InAl2NP2 [Imm2]
functional: PET-MAD-S 1.6 (machine-learned potential)
unit cell volume (Z = 2): 219.4 Å³

Nb₃Si₂Sn₂Zr [P-6m2]
functional: DFT-PBEsol
unit cell volume (Z = 2): 309.3 Å³

GeSi2 [P3m1]
functional: DFT (LDA)
unit cell volume (12 atoms): 249.2 Å³
volume per atom: 20.76 Å³

FeMg₁₄Zn [Amm2]
functional: DFT-r2SCAN
unit cell volume: 672.0 Å³
number of atoms in the cell: 32
volume per atom: 21.00 Å³

Ir₂Mg₂RhY₃Zn [Amm2]
functional: DFT-r2SCAN
unit cell volume (18 atoms): 357.8 Å³

CaPtSbSr₂Te₂ [P6₃/mmc]
functional: DFT-r2SCAN
unit cell volume (14 atoms): 440.6 Å³
volume per atom: 31.47 Å³

V2PdAu5 [I4/mmm]
functional: DFT-r2SCAN
unit cell volume: 267.1 Å³
number of atoms in the cell: 16
volume per atom: 16.70 Å³

Au₂Ba₄BiSb [P4/mmm]
functional: r2SCAN+rVV10
unit cell volume: 279.7 Å³
number of atoms in the cell: 8

I₆NbRb₂ [Fm-3m]
functional: DFT-r2SCAN
unit cell volume: 1521 Å³
number of atoms in the cell: 36
volume per atom: 42.24 Å³

rutile-type silicon(IV) oxide
functional: BKS (force field)
unit cell volume: 45.75 Å³
number of formula units Z: 2

BiGaS [C2/m]
functional: HSE06+D3
unit cell volume: 333.7 Å³
number of atoms in the cell: 12

CdMgTe₂ [P3m1]
functional: DFT-PBE
unit cell volume: 140.7 Å³
number of atoms in the cell: 4